r2SCAN+U gives LiFe$_2$NbO$_6$ (#148) a magnetic moment of 0.00 μ_B/atom. PBE predicts that SrInSn (#186) has a magnetic moment of 0.00 μ_B/atom. HSE06 predicts that barium azide (Ba(N$_3$)$_2$) (#12) has a magnetic moment of 0.00 μ_B/atom. r2SCAN+rVV10 predicts that AuNbO₂Br₄ (I4/m, no. 87) has a magnetic moment of 0.00 μ_B/atom. r2SCAN+D4 gives MoOBr$_4$ (#79) a magnetic moment of 0.00 μ_B/atom. HSEsol predicts that KAg$_2$I$_3$ (#160) has a magnetic moment of 0.00 μ_B/atom. r2SCAN predicts that YMgIr$_4$ (#216) has a magnetic moment of 0.00 μ_B/atom. r2SCAN+rVV10 gives Ba$_3$SnI$_2$ (#12) a magnetic moment of 0.00 μ_B/atom. LAK gives Li$_4$SrP$_2$ (#166) a magnetic moment of 0.00 μ_B/atom. PBE predicts that CrIr (P4/mmm) has a magnetic moment of 0.00 μ_B/atom. r2SCAN+U predicts that Ac$_2$NiAlO$_6$ (#139) has a magnetic moment of 0.10 μ_B/atom. r2SCAN+U predicts that In3Cr4F12 (R-3m) has a magnetic moment of 0.79 μ_B/atom.